DFT results

La2Mg in Fmmm was studied in GGA-PBEsol, where its unit cell volume equals 376.2 Å³, its number of atoms in the cell equals 12 and its volume per atom equals 31.35 Å³.